Simulation summary

Q: What does r2SCAN+D3(BJ) give for Janus SnSSe (P3m1) (+2% biaxial strain in the (0001) plane)?
A: The E_strained − E_unstrained is 8.167 meV atom⁻¹ and the half-trace of the in-plane stress tensor (compression negative) is 2.675 GPa.

Task: estimate the DFT (r2SCAN) result for SnSiO4 (I-4) (-3.6% uniaxial strain along [001], other dimensions held).
Answer: E_strained − E_unstrained 3.204 meV atom⁻¹ and axial stress under uniaxial loading (tensile positive) -1.192 GPa